Calculated properties

r²SCAN+U run on CoO2 in Ima2, #46 finished: unit cell volume = 235.7 Å³, number of formula units Z = 4